DFT results

crystal & space group & case & method & remark & result \\
\hline
Hf3 Ni1 Sb2 Ti3 & P-62m & - & r2SCAN meta-GGA & - & mean net atomic charge of Hf from Bader analysis 1.02 e; mean net atomic charge of Ti from Bader analysis 0.94 e; mean net atomic charge of Ni from Bader analysis -2.29 e; mean net atomic charge of Sb from Bader analysis -1.79 e \\
Mo4 V1 & C2/m & - & r2SCAN meta-GGA & - & Re(ε) at 633 nm -0.42; imaginary dielectric function ε$_{2}$(633 nm) 28 \\
S & P3221 & +1.5% uniaxial strain along [0001] & HSE06+D3 & - & softest optical mode frequency at q = 0 (negative if unstable) 18.26 cm^-1 \\
(110)-oriented Al5 Co2 Ni2 Ru1 surface & P4mm & 4.1 Å thin film & WC & - & work function 4.64 eV \\
Ge1 Mg2 Si1 Sr1 & I4mm & - & r2SCAN meta-GGA & - & elastic shear modulus 40.8 GPa; elastic modulus 97.6 GPa; Poisson ratio 0.20; ρ 3.43 g/cm3; bulk modulus 53.5 GPa; elastic anisotropy (universal index) 0.12 \\
As1 S5 Sc6 & C2/m & - & r2SCAN meta-GGA & - & wavelength of the dip in reflectivity 480 nm; reflectance at the dip 7 % \\
Co1 Pd7 S2 & P1 & j: 0.1, double counting: fixed, bands: pbesol, kelvin: 600 & PBEsol+DMFT at 600 K with J = 0.1 eV and a fixed double counting & - & share of the density of states projected onto magnetic ions at the poorer gap edge in dynamical mean-field theory (0 if there is no gap or a wide band sets it) 0.00 % \\
Al1 Au2 Y1 & Fm-3m & - & DFT-LDA & doubtful & average band velocity magnitude at E$_{F}$ 8.075 10⁵ m/s \\
Co$_{56}$B$_{35}$Si$_{9}$ glass & - & - & r2SCAN meta-GGA & a learned potential made the glass & mass density 7.36 g/cm3 \\
BaCu2SnSeS3 & P1 & - & r2SCAN+rVV10 & without LO-TO splitting & highest Γ-point phonon frequency 371 cm^-1 \\
As1 Fe1 Pd5 & P4/mmm & - & r2SCAN meta-GGA & - & mean Bader basin volume V$_{Bader}$ of Fe 11.1 Å3; mean Bader basin volume V$_{Bader}$ of Pd 16.4 Å3; mean Bader basin volume V$_{Bader}$ of As 14.3 Å3 \\
Ge/Si0.6875Ge0.28125Sn0.03125 on Si0.25Ge0.75(110) & - & - & HSE06 with spin–orbit coupling & - & conduction band lineup (Si$_{0.6875}$Ge$_{0.28125}$Sn$_{0.03125}$ measured from Ge) -0.224 eV; valence band lineup (Ge measured from Si$_{0.6875}$Ge$_{0.28125}$Sn$_{0.03125}$) 0.515 eV; computed bandgap of Ge 0.646 eV; computed bandgap of Si$_{0.6875}$Ge$_{0.28125}$Sn$_{0.03125}$ 0.937 eV \\
(101)-oriented C$_{4}$H$_{12}$N$_{2}$O$_{6}$V$_{2}$ surface & P2$_{1}$/c & top layer a half layer of O$_{2}$H$_{2}$, then H (out of VCNH), H (out of COH$_{3}$), COH$_{2}$ (out of COH$_{3}$), VCN (out of VCNH), a half layer of O$_{2}$H$_{2}$ and O$_{2}$H$_{2}$ & r2SCAN+U+rVV10 & - & computed E$_{g}$(surface) 0.28 eV \\
Br8 In3 Tl3 V1 & R-3m & - & r2SCAN+U+rVV10 & - & magnitude of the V spin magnetic moment with spin-orbit coupling 2.62 μB \\
Cu3 La2 Rh1 & Pmm2 & - & r2SCAN meta-GGA & - & mean Bader basin volume V$_{Bader}$ of La 22.3 Å3; mean Bader basin volume V$_{Bader}$ of Rh 23.6 Å3; mean Bader basin volume V$_{Bader}$ of Cu 19.0 Å3 \\
K2 Mn1 Np2 Se6 & C2/m & - & r2SCAN+rVV10 & - & electron effective mass 28.00 m_0 \\
Ru1 S1 Se1 & P2$_{1}$3 & - & r2SCAN meta-GGA & - & NLO coefficient d$_{powder}$ 9.74 pm/V; d$_{max}$ for E(2ω) ∥ E(ω) 13.3 pm/V; refraction index 3.935; Miller's delta 0.003 pm/V \\
HfSn2F8 & C2/m & holes & HSE06 with spin–orbit coupling & - & (S²σ/τ)_max at T = 300 K 6.9 ×10¹⁰ W/(m K² s); (S²σ/τ)_max at T = 600 K 18 ×10¹⁰ W/(m K² s); (S²σ/τ)_max at T = 900 K 23 ×10¹⁰ W/(m K² s) \\
C$_{2}$N$_{2}$H$_{5}$Cl & Cmc2$_{1}$ & 2D sheet, 2-layer slab & rVV10 & doubtful & CBM depth below vacuum 3.46 eV \\
Au(100) (Fm-3m)/BP(100) (F-43m) interface & - & - & r2SCAN+rVV10 & - & shortest distance across the interface 2.20 angstrom; interface dipole -0.159 eV \\
Cu1 In1 Mn4 Se8 & F-43m & - & r2SCAN meta-GGA & - & minimum Cu–Se interatomic distance 2.43 angstrom; minimum In–Se interatomic distance 2.57 angstrom; minimum Mn–Se interatomic distance 2.58 angstrom \\
Ba1 Mg1 Pt1 & Pnma & - & r2SCAN meta-GGA & - & density of states at the Fermi energy 0.33 per eV per atom \\
MgHgZn2S4 & I-42m & - & r2SCAN meta-GGA & - & largest linear electro-optic coefficient 4.48 pm/V; max. electro-optic FOM (n³r) 58.0 pm/V; maximum electro-optic figure of merit n³r/ε (ε along the field) 5.86 pm/V \\
Ca1 Mo1 O6 Pb2 & C2/m & - & r2SCAN meta-GGA & - & softest optical mode frequency at q = 0 (negative if unstable) -35.62 cm^-1 \\